Calculated properties

rev-vdW-DF2 run on orthorhombic C3Fe7 (Pnma) finished: volume of the unit cell (Z = 4) = 356.4 Å³
PBEsol run on Ba4SbP (Cmcm) finished: volume of the unit cell = 898.8 Å³, number of formula units Z = 4
r2SCAN+rVV10 run on Cs2NaNdBr6 (Fm-3m) finished: volume of the unit cell = 1473 Å³, number of formula units Z = 4
r2SCAN run on hexagonal FeS6V3 (P6322) finished: volume of the unit cell = 325.8 Å³, number of formula units Z = 2
r2SCAN run on rhombohedral Al3Dy2Fe14 (R-3m) finished: volume of the unit cell (hexagonal axes) = 803.1 Å³, number of atoms in the cell = 57
r2SCAN run on rhombohedral As2Au3Cs3 (R-3m) finished: volume of the unit cell (hexagonal axes, Z = 3) = 811.2 Å³, volume per atom = 33.80 Å³
r2SCAN run on orthorhombic AlCa2Si3 (Fmmm) finished: volume of the unit cell = 1020 Å³, number of atoms in the cell = 48
LDA run on AlTe (R3m) finished: volume of the unit cell (hexagonal axes) = 358.1 Å³, number of atoms in the cell = 12
optB88-vdW run on hexagonal Rh3V (P63/mmc) finished: volume of the unit cell = 110.5 Å³, number of atoms in the cell = 8
PBE run on SnSb (P4/mmm) finished: volume of the unit cell = 178.3 Å³, number of atoms in the cell = 6
HSE06 run on trigonal Cu2InLaO4 (P-3m1) finished: volume of the unit cell (Z = 1) = 128.4 Å³, volume per atom = 16.05 Å³
PBE run on orthorhombic distrontium cuprate (Immm) finished: volume of the unit cell (Z = 2) = 178.4 Å³
PBE run on tetragonal Al3HgNi12 (P4/mmm) finished: volume of the unit cell = 189.0 Å³, number of atoms in the cell = 16, volume per atom = 11.81 Å³
PET-MAD-S 1.6 (machine-learned potential) run on orthorhombic BaMgS2 (Pmmn) finished: volume of the unit cell = 204.4 Å³, number of atoms in the cell = 8
r2SCAN run on monoclinic O5Pb2Pu (C2/m) finished: volume of the unit cell = 269.9 Å³, number of formula units Z = 2
PBEsol run on orthorhombic ClCsF2Tl (Imm2) finished: volume of the unit cell (20 atoms) = 495.9 Å³
HSE06 run on tetragonal GeMo2SiTi2 (P4mm) finished: volume of the unit cell = 92.91 Å³, number of atoms in the cell = 6
LAK run on B2 nitinol finished: volume of the unit cell = 28.32 Å³, number of atoms in the cell = 2
r2SCAN+D3(BJ) run on cubic Al4N3P (P-43m) finished: volume of the unit cell = 100.1 Å³, number of atoms in the cell = 8
PET-OMat-S (machine-learned potential) run on monoclinic Fe2Nb9Ru (C2/m) finished: volume of the unit cell = 399.1 Å³, number of atoms in the cell = 24
r2SCAN+rVV10 run on tetragonal MoNiV2 (P4/mmm) finished: volume of the unit cell = 52.01 Å³, number of atoms in the cell = 4
r2SCAN+rVV10 run on monoclinic Ge5P6Se18Sr (Pc) finished: volume of the unit cell (60 atoms) = 1534 Å³, volume per atom = 25.56 Å³
r2SCAN run on monoclinic Ba2O9Sr3 (C2/m) finished: volume of the unit cell = 439.6 Å³, number of atoms in the cell = 28
r2SCAN run on tetragonal In2Rh2Th (P4/nmm) finished: volume of the unit cell = 214.4 Å³, number of formula units Z = 2